Computed values

ZnMnTe$_2$ [Pmmm, #47] by DFT (PBEsol) -> unit cell volume 89.65 Å³, number of formula units Z 1
Fe$_2$Co$_3$Pt$_3$ [P4mm, #99] by PET-OMat-S (machine-learned potential) -> unit cell volume (8 atoms) 104.1 Å³
wurtzite BeO [P63mc] by DFT (r2SCAN) -> unit cell volume 27.52 Å³, number of formula units Z 2
ZrNi$_2$Pt [Cmcm, #63] by DFT (r2SCAN) -> unit cell volume (16 atoms) 224.8 Å³
ordered In$_{0.125}$Ga$_{0.125}$Al$_{0.75}$As [Cm, #8] by DFT (PBEsol) -> unit cell volume 751.9 Å³, number of atoms in the cell 32, volume per atom 23.50 Å³
Ni2In-type SrH$_2$ by vdW-DF3-opt2 -> unit cell volume (Z = 2) 80.59 Å³, volume per atom 13.43 Å³
NbRuP [F$\bar{4}$3m, #216] by PET-MAD-S 1.6 (machine-learned potential) -> unit cell volume 204.1 Å³, number of formula units Z 4
Li3Ge [Fm-3m] by DFT (r2SCAN) -> unit cell volume 239.8 Å³, number of atoms in the cell 16
Cu2Bi2HfO4SeS [Cmcm] by SevenNet-l3i5 (machine-learned potential) -> unit cell volume 660.0 Å³, number of atoms in the cell 44
purple gold (AuAl$_2$) by PET-MAD-S 1.6 (machine-learned potential) -> unit cell volume (Z = 4) 219.1 Å³
W2Rh4Pt3 [C2/m] by DFT (r2SCAN) -> unit cell volume 264.2 Å³, number of atoms in the cell 18
KBrCl2 [R-3m] by PBE0 -> unit cell volume (hexagonal axes) 361.4 Å³, number of atoms in the cell 12
AlInO3 [R-3c] by DFT (PBEsol) -> unit cell volume (hexagonal axes, Z = 6) 298.7 Å³
Sc$_2$FeCo$_3$ [P6$_3$/mmc, #194] by PET-OMat-S (machine-learned potential) -> unit cell volume (12 atoms) 166.8 Å³
CdPa$_2$O$_6$ [P$\bar{3}$1m, #162] by hybrid DFT (HSE06) -> unit cell volume 138.0 Å³, number of formula units Z 1
InGaZnO$_4$ [Imma, #74] by PBE+U -> unit cell volume (Z = 4) 336.6 Å³